{"formula": "RbSn", "sg": "I41/acd", "xc": "r2SCAN", "unit cell volume (Z = 32) [Å³]": 2712}
{"formula": "La2NiO6Ti", "sg": "P4/mmm", "xc": "CHGNet 0.3.0 (machine-learned potential)", "unit cell volume (10 atoms) [Å³]": 122.1}